| compound | symmetry | functional | calculated onset above band gap [eV] | onset of direct absorption at 10 per μm [eV] | direct absorption at 589 nm [per μm] | efficiency of an ideal solar cell 0.5 μm thick by direct absorption [%] |
|---|---|---|---|---|---|---|
| monoclinic InLaGeSe4 | No. 4 | r²SCAN+rVV10 shifted to the HSE06 gap | 0.38 | 2.38 | 2.0 | 20.1 |
| tetragonal NpTlRb2O6 | No. 139 | r²SCAN shifted to the HSE06 gap + SOC | 0.48 | 4.02 | 0.00 | 4.8 |
| triclinic Sn2Fe3Li5O10 | No. 2 | r²SCAN+U shifted to the HSE06 gap | 0.06 | 1.71 | 0.46 | 16.7 |
| triclinic W3CrLi4O12 | No. 1 | r²SCAN+U shifted to the HSE06 gap | 0.34 | 1.83 | 9.3 | 23.0 |
| triclinic NaMo3O16P3 | No. 2 | r²SCAN+U shifted to the HSE06 gap | 0.83 | 4.47 | 0.00 | 7.6 |
| monoclinic MnCa2SbO6 | No. 11 | r²SCAN+U shifted to the HSE06 gap | 0.30 | 3.38 | 0.00 | 8.6 |
| monoclinic Sc4Cu4K2S9 | No. 12 | r²SCAN shifted to the HSE06 gap | 0.53 | 2.90 | 0.89 | 13.5 |
| tetragonal Bi2GdO4At | No. 123 | r²SCAN shifted to the HSE06 gap | 0.63 | 3.17 | 4.1 | 15.1 |